First-principles data

[r2SCAN+rVV10] Rb2NaScBr6 (space group No. 225) (remark: has imaginary modes): softest phonon mode frequency (negative if unstable) = -31 cm⁻¹, highest phonon frequency ω_max = 290 cm⁻¹, maximum longitudinal phonon frequency at the Gamma point = 290 cm⁻¹
[r2SCAN] BaIn4F12 (space group No. 229) (remark: has imaginary modes): softest phonon mode frequency (negative if unstable) = -207 cm⁻¹
[r2SCAN+rVV10] La3BiS6 (space group No. 36) (remark: has imaginary modes): softest phonon mode frequency (negative if unstable) = -25 cm⁻¹, highest phonon frequency ω_max = 328 cm⁻¹, maximum longitudinal phonon frequency at the Gamma point = 327 cm⁻¹
[r2SCAN+rVV10] SiAs4Te7 (space group No. 164) (remark: has imaginary modes): softest phonon mode frequency (negative if unstable) = -74 cm⁻¹